DFT results

Q: What does DFT (r2SCAN) give for CSi₉ [I-4]?
A: The unit cell volume (Z = 2) is 352.9 Å³.

Q: What does optB86b-vdW give for Hg₃InGa₂Te₃I₃ [P31m]?
A: The unit cell volume (12 atoms) is 414.6 Å³.

Task: estimate the PET-OMAD-S (machine-learned potential) result for Mg₂PbCl₆ [P-31m].
Answer: cell volume (Z = 1) 222.4 Å³

Q: What does DFT (r2SCAN) give for Sr3CaBi2 [Immm]?
A: The unit-cell volume is 455.8 Å³, the number of formula units Z is 2 and the volume per atom is 37.98 Å³.

Q: What does DFT (r2SCAN) give for Cd3InCr8AsSe3S12 [P1]?
A: The unit cell volume is 564.8 Å³ and the number of atoms in the cell is 28.

Q: What does DFT (LDA) give for Y4AuZn [P4/mmm]?
A: The cell volume V (Z = 1) is 146.7 Å³.

Q: What does r²SCAN+rVV10 give for CuTi₄Se₈ [P-3m1]?
A: The volume of the unit cell (13 atoms) is 266.0 Å³ and the volume per atom is 20.46 Å³.

Q: What does DFT (r2SCAN) give for Zn₂TaN₃ [C2/m]?
A: The unit cell volume is 250.8 Å³, the number of formula units Z is 4 and the volume per atom is 10.45 Å³.

Q: What does MACE-MPA-0 (machine-learned potential) give for Ru₄CoIr₇ [C2]?
A: The cell volume V is 337.1 Å³, the number of atoms in the cell is 24 and the volume per atom is 14.05 Å³.

Q: What does AM05 give for TiSi₃O₈ [P3m1]?
A: The unit cell volume (12 atoms) is 228.3 Å³.

Q: What does PBE0-1/3 give for Ag₂ZnPbS₄ [I-4]?
A: The volume of the conventional unit cell is 379.7 Å³ and the number of atoms in the cell is 16.

Q: What does DFT (PBE) give for Ge3C [P-4m2]?
A: The conventional cell volume is 70.02 Å³, the number of formula units Z is 1 and the volume per atom is 17.51 Å³.

Task: estimate the SevenNet-l3i5 (machine-learned potential) result for MgZn₂Se₂Te [P3m1].
Answer: unit cell volume 322.0 Å³, number of formula units Z 2 and volume per atom 26.84 Å³

Task: estimate the DFT (LDA) result for ScNi2Si2 [I4/mmm].
Answer: unit cell volume (10 atoms) 132.0 Å³

Task: estimate the DFT (PBEsol) result for In2Ga2TeS3 [Fmm2].
Answer: cell volume 772.4 Å³ and number of formula units Z 4

Task: estimate the PET-OMat-S (machine-learned potential) result for ordered Mg₀.₅Zn₀.₅Se [R-3m].
Answer: unit cell volume (hexagonal axes, 12 atoms) 242.6 Å³ and volume per atom 20.21 Å³

Task: estimate the rev-vdW-DF2 result for cubic ReO3 [Pm-3m].
Answer: unit cell volume 54.21 Å³ and number of atoms in the cell 4

Q: What does DFT (r2SCAN) give for SnHfO3 [P21/m]?
A: The unit cell volume is 144.3 Å³ and the number of formula units Z is 2.

Q: What does DFT (r2SCAN) give for Ti₃₅Nb [P-6m2]?
A: The volume of the unit cell (Z = 1) is 624.2 Å³.

Q: What does AM05 give for TaRu4Al3 [P4/mmm]?
A: The volume of the conventional unit cell is 110.1 Å³ and the number of formula units Z is 1.

Task: estimate the DFT (r2SCAN) result for CsBaInI4 [P212121].
Answer: unit-cell volume (Z = 4) 1333 Å³ and volume per atom 47.60 Å³

Q: What does DFT (r2SCAN) give for Ba₂SmNbO₆ [Fm-3m]?
A: The unit cell volume (40 atoms) is 628.4 Å³ and the volume per atom is 15.71 Å³.

Q: What does SevenNet-0+D3(BJ) (machine-learned potential) give for InGaO₂ [R3m]?
A: The cell volume (hexagonal axes) is 170.1 Å³, the number of formula units Z is 3 and the volume per atom is 14.17 Å³.

Q: What does DFT (r2SCAN) give for BaTi₂PdAs₄ [Pmmn]?
A: The unit cell volume is 696.6 Å³, the number of formula units Z is 4 and the volume per atom is 21.77 Å³.

Q: What does DFT (PBEsol) give for Hf₂ZrTi₃Al₆ [C2/m]?
A: The unit cell volume is 411.3 Å³ and the number of formula units Z is 2.

Task: estimate the DFT (PBEsol) result for Ti₄Ni₄SnGeSi₂ [Pm].
Answer: unit cell volume 165.9 Å³ and number of atoms in the cell 12

Q: What does DFT (PBE) give for NaUS₂ [R-3m]?
A: The cell volume V (hexagonal axes, Z = 3) is 274.2 Å³.

Task: estimate the DFT (PBEsol) result for C16 Al₂Cu.
Answer: volume of the unit cell (Z = 4) 173.7 Å³

Q: What does DFT (r2SCAN) give for matlockite-type CaHCl?
A: The volume of the unit cell (Z = 2) is 100.1 Å³.

Q: What does PET-OMat-S (machine-learned potential) give for SiTe₂ [P2₁/c]?
A: The cell volume V is 1255 Å³ and the number of formula units Z is 12.

Task: estimate the DFT (r2SCAN) result for CaAl₂O(BO₃)₂ [R-3c].
Answer: conventional cell volume (hexagonal axes) 939.6 Å³ and number of formula units Z 6

Task: estimate the DFT (r2SCAN) result for LiBi₄Ta₃O₁₄ [C2/c].
Answer: unit cell volume (88 atoms) 1194 Å³